cubic Sc₂O₃, Si_Sc-V_Sc associate / HSE (remark: the host may rearrange around Si_Sc–v_Sc(+3); the host may rearrange around Si_Sc–v_Sc(+2)) / charge-state transition level (+3/+2) referenced to the VBM 0.57 eV / charge-state transition level (+3/+2) under the CBM 5.13 eV
MnRh₂Al₃ (space group P4/mmm) / TPSS (remark: doubtful: it includes the strain energy of another functional's geometry) / enthalpy of formation -0.8 eV atom⁻¹
YRu₂Ga₂ (space group I4/mmm) / r²SCAN / n(Ga 4p) per atom summed over filled states 2.1 / barycentre of the filled part of the Ga 4p band referenced to the Fermi energy -3.09 eV
CaCu₂Sn₂ (space group C2/m) / r²SCAN / average imaginary part of the interband relative permittivity (800–2500 nm) 16
Zr₂MoPd (space group Fm3̄m) / DFT-LDA / wavenumber of the lowest-lying optical phonon at the Brillouin zone centre (negative if imaginary) 161.9 cm⁻¹
TiV₂Fe (space group Immm) / r²SCAN / magnetic moment 0.0 Bohr magnetons per atom
amorphous Se-Te-Ge (36 at.% Te and 26 at.% Ge, balance Se) / r²SCAN+rVV10 (remark: a learned potential made the glass) / mean Born charge of Ge 2.35 e / mean Born charge of Se -1.47 e / mean Born charge of Te -0.14 e
rhombohedral GaF₃, holes / r²SCAN with spin–orbit coupling (remark: The holes are so heavy that they may hop rather than move in bands, which the calculation assumes) / S at carrier concentration 1e+18 cm⁻³ and T = 900 K 940 μV K⁻¹ / S at carrier concentration 1e+19 cm⁻³ and T = 900 K 742 μV K⁻¹ / S at carrier concentration 1e+20 cm⁻³ and T = 900 K 544 μV K⁻¹ / S at carrier concentration 1e+21 cm⁻³ and T = 900 K 345 μV K⁻¹
KZnPuTe₃ (space group Cmcm) / r²SCAN+rVV10 / magnitude of the Zn quadrupole coupling constant 8.94 MHz / position of the highest-frequency peak in the zinc NQR spectrum 2.56 MHz
K₂PtCl₄ (space group P4/mmm) / r²SCAN+rVV10 / root-mean-square displacement of K along one axis at 0 K 0.066 Å / root-mean-square displacement of Pt along one axis at 0 K 0.039 Å / root-mean-square displacement of Cl along one axis at 0 K 0.061 Å
Hf₃V₈Al (space group R3m) / r²SCAN / magnetic moment 0.1 Bohr magnetons per atom
theta-Al₂O₃, Oᵢ center / r²SCAN with HSE06 band edges (remark: further charges may be stable) / charge-state transition level (0/−1) referenced to the VBM 3.19 eV / charge-state transition level (0/−1) under the CBM 3.37 eV / charge-state transition level (−1/−2) referenced to the VBM 3.41 eV / charge-state transition level (−1/−2) under the CBM 3.15 eV
ThRu₄P₁₂ (space group Im3̄), electrons / r²SCAN with spin–orbit coupling (remark: The undoped crystal's own electrons and holes change the coefficient by 10 μV/K or more up to 10¹⁹ per cm³ at 300 K, up to 10²⁰ at 600 K and up to 10²⁰ at 900 K, and the second set's often at heavier doping and lower temperature too. Those values, of which some even have their sign reversed, hang on the gap, and on giving electrons and holes the same relaxation time. r2SCAN usually makes a gap too narrow. HSE06 gives these bands a gap of 0.37 eV) / S at carrier concentration 1e+18 cm⁻³ and T = 300 K -142 μV K⁻¹ / S at carrier concentration 1e+19 cm⁻³ and T = 300 K -491 μV K⁻¹ / S at carrier concentration 1e+20 cm⁻³ and T = 300 K -316 μV K⁻¹ / S at carrier concentration 1e+21 cm⁻³ and T = 300 K -135 μV K⁻¹
Ba8CaAu4 (space group C2/m) / r²SCAN / net spin moment with SOC 0.47 μB per formula unit
Ba₃Ga₂Sb₄ (space group C2/m) / HSE06 with spin–orbit coupling / undoped Seebeck coefficient along the third-best conducting direction at 600 K 3 μV K⁻¹ / undoped Seebeck coefficient along the third-best conducting direction at 900 K 18 μV K⁻¹
CaY₂Ag₂Au (space group I4mm) / r²SCAN / length of lattice vector a 5.113 Å / unit-cell parameter c 21.91 Å / ρ_calc 7.314 g/cc / avg. NN distance rNN 3.086 Å / mean Ca–neighbor distance (14 nearest neighbors) 3.406 Å